DFT results

formula; symmetry; method; remark; result
ZrPN3; C2/c; r2SCAN meta-GGA; -; "elastic constant (C11) 383 GPa; elastic constant (C12) 115 GPa; elastic constant (C13) 108 GPa; elastic constant (C22) 291 GPa; elastic constant (C23) 154 GPa; elastic constant (C33) 430 GPa"
C9H9BrN2O4; No. 2; r²SCAN+rVV10; -; "elastic constant (C45) -1.4 GPa; elastic constant (C46) 0.3 GPa; elastic constant (C56) -1.7 GPa"
Ca3Zn4Si2; No. 12; r2SCAN meta-GGA; -; elastic constant (C46) -9.9 GPa
PtC8H12S4; P-1; r²SCAN+rVV10; -; "elastic constant (C11) 20.5 GPa; elastic constant (C12) 5.4 GPa; elastic constant (C13) 4.9 GPa; elastic constant (C22) 27.2 GPa; elastic constant (C23) 14.2 GPa; elastic constant (C33) 18.4 GPa"
RhPt3B2; Pm; r2SCAN meta-GGA; -; elastic constant (C46) -1.0 GPa
InV3O8; No. 1; r²SCAN+U; -; "elastic constant (C44) 44.0 GPa; elastic constant (C55) 34.1 GPa; elastic constant (C66) 42.6 GPa; elastic constant (C14) 2.3 GPa; elastic constant (C15) -1.2 GPa; elastic constant (C16) -0.8 GPa"
Y6Ru5Au; No. 71; r2SCAN meta-GGA; -; "elastic constant (C11) 175 GPa; elastic constant (C12) 76.5 GPa; elastic constant (C13) 91.9 GPa; elastic constant (C22) 190 GPa; elastic constant (C23) 78.0 GPa; elastic constant (C33) 177 GPa"
RbCO2N4; No. 15; r2SCAN meta-GGA; -; elastic constant (C46) 3.1 GPa
HfZr2NiRh2In3; Amm2; r2SCAN meta-GGA; -; "elastic constant (C44) 56.5 GPa; elastic constant (C55) 80.9 GPa; elastic constant (C66) 84.0 GPa"
Cu2PtO4; No. 12; r2SCAN meta-GGA; -; "elastic constant (C44) 26.0 GPa; elastic constant (C55) 78.4 GPa; elastic constant (C66) 43.0 GPa; elastic constant (C15) -56.5 GPa; elastic constant (C25) -16.0 GPa; elastic constant (C35) -2.4 GPa"
CaLa2HfO6; No. 14; r2SCAN meta-GGA; -; elastic constant (C46) -3.6 GPa
Ca3Zn4In2; No. 12; r2SCAN meta-GGA; -; "elastic constant (C11) 82.1 GPa; elastic constant (C12) 33.0 GPa; elastic constant (C13) 29.0 GPa; elastic constant (C22) 110 GPa; elastic constant (C23) 24.9 GPa; elastic constant (C33) 79.5 GPa"
Ag3Zn7; No. 12; r2SCAN meta-GGA; -; "elastic constant (C11) 153 GPa; elastic constant (C12) 91.5 GPa; elastic constant (C13) 59.9 GPa; elastic constant (C22) 120 GPa; elastic constant (C23) 93.6 GPa; elastic constant (C33) 151 GPa"
CaMgP2O7; P-1; r2SCAN meta-GGA; -; "elastic constant (C24) -7.0 GPa; elastic constant (C25) -0.9 GPa; elastic constant (C26) 19.0 GPa; elastic constant (C34) -13.1 GPa; elastic constant (C35) -16.4 GPa; elastic constant (C36) -14.7 GPa"
ordered YSe1.75S0.25; No. 1; r2SCAN meta-GGA; -; "elastic constant (C44) 32.1 GPa; elastic constant (C55) 36.1 GPa; elastic constant (C66) 65.2 GPa; elastic constant (C14) 2.1 GPa; elastic constant (C15) 0.6 GPa; elastic constant (C16) -1.1 GPa"
Ba4Ge5Si2; No. 10; r2SCAN meta-GGA; -; "elastic constant (C11) 72.1 GPa; elastic constant (C12) 27.3 GPa; elastic constant (C13) 22.2 GPa; elastic constant (C22) 96.7 GPa; elastic constant (C23) 28.6 GPa; elastic constant (C33) 75.9 GPa"
Sc2Pd2Ga3Ge; Cm; r2SCAN meta-GGA; -; "elastic constant (C11) 212 GPa; elastic constant (C12) 72.7 GPa; elastic constant (C13) 73.4 GPa; elastic constant (C22) 204 GPa; elastic constant (C23) 102 GPa; elastic constant (C33) 173 GPa"
CaIrZn11; No. 12; r2SCAN meta-GGA; -; elastic constant (C46) 0.1 GPa
AgZn5Ga4; No. 166; r2SCAN meta-GGA; -; "elastic constant (C11) 84.9 GPa; elastic constant (C12) 69.3 GPa; elastic constant (C13) 60.3 GPa; elastic constant (C33) 166 GPa; elastic constant (C44) 42.5 GPa; elastic constant (C14) -5.0 GPa"
NaFeS2; No. 12; r²SCAN+rVV10; elastically unstable; "elastic constant (C44) 1.3 GPa; elastic constant (C55) 3.4 GPa; elastic constant (C66) -1.6 GPa; elastic constant (C15) -1.1 GPa; elastic constant (C25) -1.7 GPa; elastic constant (C35) 0.5 GPa"
CaAg2CrF8; No. 10; r²SCAN+U; -; elastic constant (C46) 4.0 GPa
Tl3Y2SbS6; No. 12; r²SCAN+rVV10; -; "elastic constant (C11) 94.8 GPa; elastic constant (C12) 27.9 GPa; elastic constant (C13) 34.7 GPa; elastic constant (C22) 95.2 GPa; elastic constant (C23) 34.8 GPa; elastic constant (C33) 83.1 GPa"
Hf2Rh2In; No. 127; r2SCAN meta-GGA; -; "elastic constant (C11) 225 GPa; elastic constant (C12) 128 GPa; elastic constant (C13) 125 GPa; elastic constant (C33) 242 GPa; elastic constant (C44) 67.1 GPa; elastic constant (C66) 59.7 GPa"
Cu3Ti(PO4)4; No. 6; r2SCAN meta-GGA; -; "elastic constant (C44) 34.0 GPa; elastic constant (C55) 32.4 GPa; elastic constant (C66) 6.9 GPa; elastic constant (C15) 5.5 GPa; elastic constant (C25) 0.0 GPa; elastic constant (C35) 18.2 GPa"